Simulation summary

MS0 predicts that RuPtO<sub>4</sub> (Cmmm, orthorhombic) has a unit-cell volume (Z = 2) of 128.8 Å³.

AM05 gives CaZnSeTe (R3m, rhombohedral) a unit-cell volume (hexagonal axes, 12 atoms) of 379.5 Å³ and a volume per atom of 31.62 Å³.

r²SCAN gives BaAgAlGaSn (C2, monoclinic) a unit-cell volume of 251.1 Å³ and a number of formula units Z of 2.

LDA predicts that Ba2FePbS6 (P4/mmm, No. 123) has a unit-cell volume of 235.4 Å³ and a number of atoms in the cell of 10.

GGA-PBEsol gives LuTaPtZn (P4mm, tetragonal) a unit-cell volume (Z = 1) of 71.18 Å³ and a volume per atom of 17.80 Å³.

r²SCAN gives MgAl<sub>2</sub> (Fd-3m, cubic) a unit-cell volume (Z = 8) of 441.1 Å³.

PET-OMat-S (machine-learned potential) gives RuSi<sub>2</sub> (I4/mmm, tetragonal) a unit-cell volume of 80.12 Å³ and a number of atoms in the cell of 6.

GGA-PBEsol predicts that CaAlSnGe2 (Cm) has a unit-cell volume (10 atoms) of 234.6 Å³ and a volume per atom of 23.46 Å³.